Computed values

Calculations on In(NH3)2F3 (space group No. 12) with r2SCAN+rVV10 yield a valence-band hole effective mass at an angle of 12° to the reciprocal axis a* of 1.1 m_0, a hole mass 12° off the c-axis of 2.1 m_0 and a hole mass along the b-axis of 12 m_0.
Calculations on intermetallic ZnAl (space group No. 166) with r2SCAN meta-GGA yield a real relative permittivity (n² − k²) at 633 nm of -23 and an ε_2 at 633 nm of 32.
With phonons at Γ and the response to a field (r2SCAN), we obtain for Al2Ge2O7 (space group No. 15) a DC dielectric constant specified in the AMSET settings of 7.4 and an effective phonon energy for polar optical scattering of 76 meV.
Calculations on the (01-1) surface of InGa7O12 (space group P-1) (ending in 4 Ga over O, from the bulk band edges) with r2SCAN meta-GGA yield an E_vac − E_CBM of 5.44 eV.
With HSE06 hybrid DFT, we obtain for Al2AsBi (space group No. 122) (at the lattice parameters of Ga2AsBi) a calculated band gap of 1.35 eV.
With r2SCAN meta-GGA, we obtain for intermetallic AcPt2Pb (space group No. 51) a mean atoms-in-molecules (AIM) basin volume for Ac of 25.0 Å^3, a mean atoms-in-molecules (AIM) basin volume for Pt of 21.6 Å^3 and a mean atoms-in-molecules (AIM) basin volume for Pb of 30.4 Å^3.
With HSE06 hybrid DFT, we obtain for a randomly substituted solid solution of AgGa0.25In0.75Te2 (space group No. 122) a calculated E_g (with SOC) of 0.85 eV and a calculated bowing constant of the band gap of 0.11 eV.
With r2SCAN+rVV10, we obtain for the calcium arsenide Ca2As (space group No. 139) a phonon band centre of 146 1/cm, a Debye temperature Θ_D based on the mean phonon frequency ⟨ω⟩ of 279 K, a width of the widest forbidden frequency range between phonon bands of 0 1/cm, a zero-point energy of 27.1 meV atom⁻¹ and a constant-volume specific heat (Cv, 298 K) of 0.461 J/(g K).
Calculations on brookite titanium dioxide (space group No. 61) ((001) biaxial strain, ε = +0.75%) with r2SCAN meta-GGA yield a longest center-to-vertex distance in the Ti coordination polyhedron of 2.052 angstrom and a strain along the (001) plane normal of -0.725 %.
Calculations on germania (GeO2) (space group No. 182) with r2SCAN meta-GGA yield a nearest-neighbour Ge–O distance of 1.72 angstrom.
Calculations on CrN2 (space group P-6m2) with r2SCAN meta-GGA yield a largest ω_LO among the polar modes of 828 1/cm.
With r2SCAN meta-GGA, we obtain for CaIrGa4 (space group Cmcm) a ρλ along the worst axis of 21.2 ×10⁻¹⁶ Ω m².
Calculations on C8H12N2S2Zn2 (space group No. 36) with r2SCAN+rVV10 yield an elastic modulus c44 of 13.5 GPa, an elastic modulus c55 of 11.2 GPa and an elastic modulus c66 of 10.3 GPa.
With r2SCAN meta-GGA, we obtain for intermetallic Ba4MgAu (space group No. 11) an EFG V_zz (Mg) of -0.91 ×10²¹ V/m², an EFG asymmetry (Mg) of 0.77, a size of the Mg NMR quadrupolar coupling C_Q of 4.36 MHz and a highest-frequency Mg NQR line of 1.20 MHz.
With DFT (PBEsol), we obtain for Mg2Zn2SeTe3 (space group No. 115) an average volume per atom of 29.0 A^3/atom.
Calculations on stannite Ag2ZnSiSe4 (space group I-42m) (-0.5% biaxial strain in the (001) plane) with SevenNet-l3i5 (machine-learned potential) yield a ΔE vs. the undeformed cell of 0.209 meV atom⁻¹ and a mean biaxial stress (tension positive) of -0.266 GPa.
With r2SCAN meta-GGA, we obtain for Sc2(SeO3)(SeO4)(TeO3) (space group No. 14) an average on-site force constant of Sc of 232 N/m, an average on-site force constant of Te of 516 N/m, an average on-site force constant of Se of 749 N/m and an average on-site force constant of O of 249 N/m.
Calculations on the rubidium potassium palladium sulfide RbKPdS2 (space group No. 44) with r2SCAN+rVV10 yield an EFG V_zz (Rb) of 4.70 ×10²¹ V/m², an EFG asymmetry (Rb) of 0.30, a size of the Rb NMR quadrupolar coupling C_Q of 15.2 MHz, a highest-frequency Rb NQR line of 7.70 MHz, an EFG V_zz (K) of 1.58 ×10²¹ V/m² and an EFG asymmetry (K) of 0.50.
With r2SCAN+rVV10, we obtain for the 121Sb Mössbauer spectrum of Sr3SbP (space group No. 62) a Sb isomer shift relative to InSb of 1.19 mm/s, a Sb quadrupole coupling constant of 2.20 mm/s, an EFG V_zz (Sb) of -5.02 ×10²¹ V/m² and an EFG asymmetry (Sb) of 0.27.
With r2SCAN meta-GGA, we obtain for Ba3Ge2B6O16 (space group P-1) an elastic modulus c24 of 0.1 GPa, an elastic modulus c25 of 1.6 GPa, an elastic modulus c26 of 10.2 GPa, an elastic modulus c34 of 9.0 GPa, an elastic modulus c35 of -2.3 GPa and an elastic modulus c36 of -7.5 GPa.
Calculations on the francium potassium silver phosphide Fr3K2AgP2 (space group No. 166) with PET-MAD-S 1.6 (machine-learned potential) yield an average volume per atom of 36.1 A^3/atom.
Calculations on Li7MnTa8O24 (space group C2/m) with r2SCAN meta-GGA yield a maximum local magnetic moment of 4.28 Bohr magnetons, a J_s of 0.00 T and a ferromagnetic stabilization energy relative to the lowest competing magnetic order of -3 meV per magnetic atom.
With r2SCAN meta-GGA, we obtain for CsAlTiO4 (space group Imm2) an O 2p PDOS per atom integrated over occupied states of 5.1 and an occupied O 2p band centre relative to the VBM of -1.93 eV.
Calculations on the niobium vanadium sulfide Nb4VS8 (space group No. 194) with r2SCAN meta-GGA yield a percent change in lattice parameter a per 1% change in volume of 0.26 and an axial strain ε_c (%) at a volume strain of 1% of 0.49.